r²SCAN+U run on CsCrV₂O₇ [P2/c] finished: single-axis rms displacement u_rms (Cs, 298 K) = 0.120 Å, single-axis rms displacement u_rms (Cr, 298 K) = 0.067 Å, single-axis rms displacement u_rms (V, 298 K) = 0.071 Å, single-axis rms displacement u_rms (O, 298 K) = 0.089 Å
r2SCAN run on LaPtSi₂ [Cmcm] finished: single-axis rms displacement u_rms (La, 298 K) = 0.071 Å, single-axis rms displacement u_rms (Pt, 298 K) = 0.067 Å, single-axis rms displacement u_rms (Si, 298 K) = 0.079 Å
r2SCAN run on Sr₂Ag₂ZrS₅ [C2/m] finished: single-axis rms displacement u_rms (Ag, 298 K) = 0.203 Å, single-axis rms displacement u_rms (Sr, 298 K) = 0.106 Å, single-axis rms displacement u_rms (Zr, 298 K) = 0.108 Å, single-axis rms displacement u_rms (S, 298 K) = 0.106 Å
r2SCAN run on hcp Zr finished: single-axis rms displacement u_rms (Zr, 298 K) = 0.087 Å